First-principles data

Cd2GeSiAs2P2 [#5] | PET-OMAD-S (machine-learned potential) | polycrystalline transverse sound velocity: 2.551 km/s | Debye temperature from elastic constants: 298.9 K